Crystal	Symmetry	Functional	Remark	Net moment per formula unit [μB]
CoNiAl4O8	F-43m	LDA+U	not the ground state	5.00